Simulation summary

Formula & Symmetry & Theory & Result \\
\hline
SiC & P3m1 & r²SCAN+rVV10 & unit-cell volume (Z = 3) 65.12 Å³ \\
Au2BaGaSi & P4/nmm, #129 & r2SCAN & unit-cell volume 219.1 Å³; number of atoms in the cell 10 \\
BaHgNaSb & P4/nmm, #129 & r2SCAN & unit-cell volume (8 atoms) 250.6 Å³ \\
1T-S2Zr & - & HSE06 & unit-cell volume 76.65 Å³; number of atoms in the cell 3; volume per atom 25.55 Å³ \\
F6FeNaV & P321, #150 & PBE+U & unit-cell volume 344.2 Å³; number of atoms in the cell 27; volume per atom 12.75 Å³ \\
1T-S2Ta & - & PBE+D3(BJ) & unit-cell volume (3 atoms) 55.43 Å³ \\
Ti3ZnAlIn & I4/mmm & HSE12s & unit-cell volume (Z = 4) 403.7 Å³; volume per atom 16.82 Å³ \\
AgNi4W & F-43m, #216 & mBEEF & unit-cell volume 285.4 Å³; number of atoms in the cell 24 \\